CoAu2CuGe2 (space group Immm) was studied in GGA-PBEsol, where its DOS near E$_F$ (about ±0.4 eV) equals 0.617 states/eV per atom.
Within r²SCAN, Ge incorporated on the Ga sublattice in GaCu$_2$RuSc$_4$ (space group R$\bar{3}$m) (site fraction 1/4) is found to have a DOS near E$_F$ (about ±0.4 eV) of 0.565 states/eV per atom.
A neutral Ge vacancy (8-fold site) in CaZn4Ge3 (space group P4/mmm) (32-atom cell) was studied in GGA-PBEsol (remark: doubtful), where its DOS near E$_F$ (about ±0.4 eV) equals 0.260 states/eV per atom.
Within LDA, PdNb$_2$S$_4$ (space group P$\bar{1}$) is found to have a DOS near E$_F$ (about ±0.4 eV) of 0.534 states/eV per atom.